Computed values

Crystal  Space group  Method  Result
ordered Mo3Ge0.5Si0.5  Pm-3  rev-vdW-DF2  volume of the unit cell (8 atoms) 118.8 Å³; volume per atom 14.85 Å³
GaVO4  Cmcm  r²SCAN+rVV10  volume of the unit cell (24 atoms) 271.2 Å³
LiCaAg2  Fm-3m  r2SCAN meta-GGA  volume of the unit cell 340.8 Å³; number of formula units Z 4; volume per atom 21.30 Å³
cubic lead zirconate  -  r2SCAN meta-GGA  volume of the unit cell 71.62 Å³; number of atoms in the cell 5
MnFeAlSi  I-4m2  r2SCAN meta-GGA  volume of the unit cell (8 atoms) 98.80 Å³
Sr2AuO2Br  R-3m  r²SCAN+rVV10  volume of the unit cell (hexagonal axes) 410.2 Å³; number of atoms in the cell 18
β-GaAlO3  C2/m  MACE-MPA-0 (machine-learned potential)  volume of the unit cell (20 atoms) 203.1 Å³
iron aluminate  I4_1/amd  r²SCAN+U  volume of the unit cell (28 atoms) 271.0 Å³
ScNbSi4  Amm2  SevenNet-l3i5 (machine-learned potential)  volume of the unit cell 190.3 Å³; number of formula units Z 2
WCu  P4/nmm  DFT (PBEsol)  volume of the unit cell 55.46 Å³; number of formula units Z 2
Sr4PdAu3Zn4  Pm  DFT (PBEsol)  volume of the unit cell 269.9 Å³; number of formula units Z 1
NiAg3  I4/mmm  PET-OMat-S (machine-learned potential)  volume of the unit cell 127.4 Å³; number of formula units Z 2
Hf2Zn3  Cmcm  DFT (PBEsol)  volume of the unit cell 336.7 Å³; number of atoms in the cell 20
Ba3BiO6  P2_1/c  r2SCAN meta-GGA  volume of the unit cell (Z = 2) 367.8 Å³
In8As7Sb  P-4m2  HSE06 hybrid DFT  volume of the unit cell 466.2 Å³; number of formula units Z 1
BaSc6Ge2N4  P4/mmm  r2SCAN meta-GGA  volume of the unit cell (Z = 1) 217.6 Å³